First-principles data

Compound & Space group & Theory & Remark & Result \\
\hline
ScCuV2O7 & No. 5 & mBJ & - & theoretical band-gap energy 0.74 eV \\
ilmenite-type manganese metastannate & - & r2SCAN+rVV10 & not the ground state & net magnetic moment μ 1.00 μB per atom \\
MgBe2P2 & No. 164 & PBEsol & - & E_f -0.49 eV/atom \\
La2Ni4Zn5 & No. 69 & r²SCAN & - & ħω_p (intraband, unscreened) 3.07 eV; minimum principal-axis bare plasma energy ħω_p,min 2.92 eV; lowest plasmon frequency 12.16 eV; plasmonic quality factor −ε_1/ε_2 at 633 nm 0.20; α_s (opaque sample) 40 %; luminous transmittance of a 10 nm thick film 28 % \\